compound	space group	functional	result
LaPt4Bi	F-43m, #216	DFT-r2SCAN	electrons per atom (filled shells, La 5d) 2.2; band centre from the Fermi level (filled shells, La 5d) -3.77 eV; electrons per atom (filled shells, La 4f) 0.3; band centre from the Fermi level (filled shells, La 4f) -2.32 eV; electrons per atom (filled shells, Pt 5d) 8.9; band centre from the Fermi level (filled shells, Pt 5d) -3.47 eV
HoOsB4	Pbam	DFT-r2SCAN	electrons per atom (filled shells, Ho 5d) 2.1; band centre from the Fermi level (filled shells, Ho 5d) -4.63 eV; electrons per atom (filled shells, Os 5d) 6.7; band centre from the Fermi level (filled shells, Os 5d) -3.77 eV; electrons per atom (filled shells, B 2p) 2.5; band centre from the Fermi level (filled shells, B 2p) -5.25 eV
MoO3Cl	P1	r2SCAN+rVV10	electrons per atom (filled shells, Mo 4d) 3.3; band centre from the valence band top (filled shells, Mo 4d) -4.71 eV; electrons per atom (filled shells, O 2p) 4.7; band centre from the valence band top (filled shells, O 2p) -3.03 eV; electrons per atom (filled shells, Cl 3p) 4.8; band centre from the valence band top (filled shells, Cl 3p) -2.38 eV
half-Heusler GdAuPb	-	DFT-r2SCAN	electrons per atom (filled shells, Gd 5d) 2.1; band centre from the Fermi level (filled shells, Gd 5d) -2.75 eV; electrons per atom (filled shells, Gd 4f) 7.1; band centre from the Fermi level (filled shells, Gd 4f) -6.00 eV; electrons per atom (filled shells, Au 5d) 9.5; band centre from the Fermi level (filled shells, Au 5d) -5.36 eV